Calculated properties

With DFT (r2SCAN), we obtain for TbSnGe (Cmcm, #63) an average Bader charge of Tb of 1.49 e, an average Bader charge of Sn of -0.50 e and an average Bader charge of Ge of -0.99 e. With DFT-PBEsol, we obtain for TaIr5Zn2 (I4/mmm, #139) a density of 18.77 g/cm^3, an energy above the convex hull of competing phases of 19 meV/atom and a D(EF) of 0.40 per eV per atom. With SCAN, we obtain for L12 Pt3Ag (+0.8% isotropic strain within the (001) plane) (remark: doubtful) an electronic density of states near the Fermi level (within about 0.2 eV) of 0.838 states/eV per atom. With DFT (r2SCAN), we obtain for Ca3Ag2Au9 (Immm, #71) a Drude plasma energy ħΩ_p of 4.16 eV, a Fermi velocity vF (rms) of 7.70 ×10⁵ m/s, a λ × ρ0 of 23.4 ×10⁻¹⁶ Ω m², a minimum plasma energy ħω_p of 3.58 eV, a maximum plasma frequency of 4.95 eV and a resistivity scaling figure of merit ρλ for the best axis of 16.3 ×10⁻¹⁶ Ω m². Calculations on CsRbCd2Sb2 (P-3m1, #164) with r2SCAN+rVV10 yield a CBM effective mass of 0.05 m_e. Calculations on AgSb6Te10 (R-3m, #166) with r2SCAN+rVV10 yield a principal EFG component Vzz at the Ag site of 0.37 ×10²¹ V/m² and an Ag-site field-gradient asymmetry parameter of 0.00. Calculations on the (100) surface of Sr2LaNbO6 (P21/c) with DFT (r2SCAN) yield a surface energy per unit area of 0.88 J/m^2. With r2SCAN with HSE06's shift, we obtain for amorphous antimony-tellurium-selenium (31 at.% Sb, 45 at.% Te and 24 at.% Se) (remark: a learned potential made the glass) a refractive index at a wavelength of 1550 nm of 4.451. Calculations on Y2Ni5C3 (P4/mbm, #127) with DFT (r2SCAN) yield a calculated energy gap of 0.00 eV. Calculations on ScInTe3 (Cmc21, #36) with hybrid DFT (HSE06) yield a calculated direct band gap of 1.27 eV and a calculated band gap including spin-orbit coupling of 0.86 eV. With DFT-PBEsol, we obtain for CsAgHfF6 (P312, #149) an incompressibility of 20 GPa. Calculations on holes in Li2BeSiO4 (Pc) with HSE06 + spin-orbit coupling yield a maximum power factor per unit relaxation time (PF/τ) at 300 K of 12 ×10¹⁰ W/(m K² s), a maximum power factor per unit relaxation time (PF/τ) at 600 K of 23 ×10¹⁰ W/(m K² s) and a maximum power factor per unit relaxation time (PF/τ) at 900 K of 25 ×10¹⁰ W/(m K² s).